compound, space group, system, theory, remark, result, lab value
Os2SbP7, P1, -, r2SCAN+rVV10, -, density 6.88 g/cm³; energy above competing phases 342 meV/atom; cohesive energy 4.59 eV/atom, -
monoclinic PuAgLiS3, #11, -, r2SCAN, -, energy of formation -1.31 eV per atom, -
LaAu6Zn6, Immm, -, r2SCAN, -, mean Bader basin volume (La) 19.8 Å³; mean Bader basin volume (Au) 21.5 Å³; mean Bader basin volume (Zn) 12.4 Å³, -
ZrNb2Pt, P42/mmc, -, PBEsol, -, resistivity at 300 K 41.2 μΩ cm, -
SrCo3(PO4)3, Imma, at 600 K, r2SCAN+U, -, lattice thermal conductivity 2.3 W/(m K); isotopically pure lattice thermal conductivity 2.3 W/(m K); lattice thermal conductivity in 100 nm grains 1.9 W/(m K); lattice thermal diffusivity 0.75 mm²/s; isochoric heat capacity 3.07 MJ/(m³ K); heat capacity weighted anharmonic linewidth percent of frequency 3.5, -
tetragonal SnGa3Au4Sr2, #115, -, r2SCAN, -, elastic constant (C11) 116 GPa; elastic constant (C12) 36.1 GPa; elastic constant (C13) 68.1 GPa; elastic constant (C33) 111 GPa; elastic constant (C44) 25.5 GPa; elastic constant (C66) 19.6 GPa, -
VS3, P21/m, "(001) surface, ending in 2 S over V, from the bulk band edges", HSE06, -, surface ionization energy 5.86 eV, -
cubic Ni2Zr4N, #227, -, r2SCAN, -, plasma frequency 1.90 eV; rms Fermi velocity 1.92 ×10⁵ m/s; resistivity times mean free path 28.2 ×10⁻¹⁶ Ω m², -
CsPt2Se3, R-3m, -, HSE06 + SOC, -, "undoped conductivity over relaxation time (a, 900 K) 0.0012 ×10¹⁸ per Ω m s; undoped conductivity over relaxation time (c, 900 K) 0.00038 ×10¹⁸ per Ω m s", -
triclinic RuGdO4, #2, -, r2SCAN shifted to the HSE06 gap, -, refractive index at long wavelengths 2.77; electronic permittivity 7.66; refractive index at 589 nm 3.46; birefringence at long wavelengths 0.214; birefringence at 589 nm 0.512; onset of direct absorption at 1 per μm 2.01 eV, -
tetragonal AlGa4Rh, #140, -, r2SCAN, -, superconducting gap 0.98 meV; gap spread 36 %; London penetration depth 65 nm; coherence length 60 nm; Sommerfeld coefficient with phonon enhancement 10 mJ/(K² mol of formula units); states of both spins at Fermi level 0.39 per eV per atom, -
BaNdCuO2(BO3), P4bm, -, r2SCAN and HSE06, -, elastic constant (C11) 267 GPa; elastic constant (C12) 94.2 GPa; elastic constant (C13) 58.9 GPa; elastic constant (C33) 158 GPa; elastic constant (C44) 47.7 GPa; elastic constant (C66) 74.2 GPa, -
15R-ZnS, -, under uniaxial strain of +3.6% in the [11-20] direction, vdW-DF3-opt1, -, calculated band gap 1.86 eV, "unstrained ZnS (zincblende, F-43m): band gap = 3.7 eV (300 K)"
monoclinic TcHg2Br8, #12, -, r2SCAN+rVV10, -, calculated band gap 1.31 eV, -
ScNiZn3, Pm-3m, -, r2SCAN, -, volume 14.8 Å³ per atom, -
tetragonal Nb2TiCN2, #107, -, r2SCAN, -, calculated band gap 0.00 eV, -
Gd2MnN3, Immm, -, r2SCAN, -, mean electron mass 1.00 electron masses, -
melt-quenched amorphous In0.53Ga0.47O1.5, -, -, r2SCAN, a learned potential made the glass, static dielectric constant 13.757, -
monoclinic CdH2Cl2, #12, -, r2SCAN+rVV10, -, energy above hull 11 meV/atom; cohesive energy 2.57 eV/atom; density 3.00 g/cm³, -
monoclinic V2CdO6, #12, temperature: 300, r2SCAN, -, lattice thermal conductivity along c at 300 K by the Boltzmann equation in r2SCAN 3.11 W/(m K), -
tetragonal MoCs2BrCl5, #107, -, r2SCAN+U+rVV10, without LO-TO splitting, top optical phonon 324 cm⁻¹, -
orthorhombic Au5Cu5Ca2, #47, -, r2SCAN, -, absorption of a small sphere in water (400 to 700 nm) 27 μm²/μm³; absorption of a small sphere in water (700 to 1350 nm) 4.1 μm²/μm³, -
monoclinic YAsO4, #14, -, r2SCAN, -, calculated smallest direct gap 3.011 eV, -
trigonal MnSrTeO6, #149, at T = 300 K, r2SCAN+U, -, lattice thermal conductivity 10 W/(m K); isotopically pure lattice thermal conductivity 10 W/(m K); lattice thermal conductivity in 100 nm grains 6.8 W/(m K); lattice thermal diffusivity 4.6 mm²/s; isochoric heat capacity 2.24 MJ/(m³ K); heat capacity weighted anharmonic linewidth percent of frequency 0.87, -